DFT results

BaCu2O2 [I41/amd], temperature: 900, bands: hse06, carriers: electrons, doping: 19 by AMSET without the carriers' screening of phonons (r2SCAN's bands fitted to HSE06's, with spin-orbit coupling) => n-type carrier mobility at 900 K computed with AMSET 8 cm²/Vs, AMSET-calculated n-type mobility at 900 K along the axis with the second-highest mobility 10 cm²/Vs, ratio of POP to total scattering rate for electrons in the pristine crystal at T = 900 K 99 %, polar optical phonon scattering rate of electrons in the pure crystal at 900 K 510.5 per ps, electron mobility at n = 10¹⁹ cm⁻³ and 900 K (AMSET) 8 cm²/Vs, σ (AMSET, n_e = 10¹⁹ cm⁻³, T = 900 K) 13 S/cm